* BaCu2F8 (C2): r²SCAN polar well depth upper bound -5.4 meV/atom, non-polar reference's energy above the crystal 217 meV/atom